DFT results

DFT-r2SCAN gives Lu3InO6 [No. 148] a cell volume V (hexagonal axes) of 824.4 Å³, a number of formula units Z of 6 and a volume per atom of 13.74 Å³.
PET-OMAD-S (machine-learned potential) gives AlCu [No. 123] a cell volume V (Z = 1) of 25.97 Å³ and a volume per atom of 12.98 Å³.
r2SCAN+U gives SrCoRuO5 [No. 14] a cell volume V of 401.3 Å³ and a number of atoms in the cell of 32.
PET-OMat-S (machine-learned potential) gives InGaAlN3 [No. 156] a cell volume V of 62.34 Å³, a number of formula units Z of 1 and a volume per atom of 10.39 Å³.
DFT-PBEsol predicts that Al5N2Sb3 [No. 44] has a cell volume V of 386.7 Å³ and a number of atoms in the cell of 20.
r2SCAN+U gives Ca3Ge3Mo2O12 [Ia-3d] a cell volume V (Z = 8) of 1974 Å³ and a volume per atom of 12.34 Å³.
DFT-PBEsol predicts that Hf2Nb2CN2 [No. 44] has a cell volume V (Z = 2) of 176.5 Å³.
DFT (LDA) gives ordered Hg0.5Cd0.5Te [No. 166] a cell volume V (hexagonal axes) of 320.5 Å³ and a number of atoms in the cell of 12.